DFT results

[r2SCAN with HSE06 band edges] monoclinic calcium gallate, Li on the Ca site, Wyckoff position 4e at (0.46, 0.24, 0.15): transition level above valence band (+3/+2) = 0.17 eV, transition level below conduction band (+3/+2) = 4.71 eV, transition level above valence band (0/-1) = 1.25 eV, transition level below conduction band (0/-1) = 3.63 eV
[r2SCAN with HSE06 band edges] LiTbSe2 (R-3m), interstitial Se (remark: further charges may be stable; 4f levels left out): transition level above valence band (+2/0) = 0.41 eV, transition level below conduction band (+2/0) = 1.90 eV, transition level above valence band (0/-2) = 2.17 eV, transition level below conduction band (0/-2) = 0.13 eV